| Compound | Symmetry | Method | Formation energy per atom [eV/atom] |
|---|---|---|---|
| Ag3KRb4F12 | I4/mmm | DFT-r2SCAN | -2.20 |